Compound, Space group, Method, Result
La2NiPd4Ga3, #115, r²SCAN, Pd–Ga nearest-neighbor distance 2.51 Å; Ni–Pd nearest-neighbor distance 2.55 Å; La–Pd nearest-neighbor distance 3.21 Å
Fe3Ni2Pd, #65, r²SCAN, Fe–Fe nearest-neighbor distance 2.48 Å; Fe–Ni nearest-neighbor distance 2.50 Å; Fe–Pd nearest-neighbor distance 2.58 Å
Pr7Co6Al7, #127, r²SCAN, Co–Co nearest-neighbor distance 2.34 Å; Co–Al nearest-neighbor distance 2.52 Å; Pr–Co nearest-neighbor distance 2.66 Å; Pr–Al nearest-neighbor distance 3.05 Å
TiV5W4, #123, r²SCAN, V–W nearest-neighbor distance 2.62 Å; Ti–V nearest-neighbor distance 2.74 Å
HfGa4Al, #11, r²SCAN, Ga–Ga nearest-neighbor distance 2.63 Å; Ga–Al nearest-neighbor distance 2.72 Å; Hf–Ga nearest-neighbor distance 2.79 Å
HgCd(SeCN)4, I-4, r²SCAN, C–N nearest-neighbor distance 1.16 Å; C–Se nearest-neighbor distance 1.80 Å; Cd–N nearest-neighbor distance 2.17 Å; Hg–Se nearest-neighbor distance 2.71 Å
NiGeF4, #31, r²SCAN+U, Ge–F nearest-neighbor distance 1.84 Å; Ni–F nearest-neighbor distance 1.88 Å
Mg7(HPO4)4(PO4)2, #2, r²SCAN, H–O nearest-neighbor distance 1.01 Å; P–O nearest-neighbor distance 1.51 Å; Mg–O nearest-neighbor distance 2.00 Å